DFT (r2SCAN) gives orthorhombic Co5Ta (space group Cmmm) a bulk modulus B of 228 GPa.